a symmetry test for piezoelectricity predicts that Ca3PN [R-3c, rhombohedral] has a magnitude of the longitudinal piezoelectric coefficient d_33 along c of 0.0 pC/N, a maximum longitudinal thickness-mode coupling k_t² of 0.0 %, a max. longitudinal piezoelectric d coefficient of 0.0 pC/N, a piezoelectric coefficient e_33 along the direction of its maximum of 0.00 C/m2, a highest longitudinal piezoelectric g coefficient of 0 mV m/N and a piezoelectric d coefficient for hydrostatic loading of 0.0 pC/N. r²SCAN, for one domain at 0 K gives Ba3O2(O2) [Imm2, orthorhombic] a magnitude of the longitudinal piezoelectric coefficient d_33 along c of 10.9 pC/N. r²SCAN, for one domain at 0 K predicts that w-BN [P63mc, hexagonal] has a magnitude of the longitudinal piezoelectric coefficient d_33 along c of 1.2 pC/N. r²SCAN+rVV10, for one domain at 0 K gives Ga2Se2S [Imm2, orthorhombic] a magnitude of the longitudinal piezoelectric coefficient d_33 along c of 0.2 pC/N.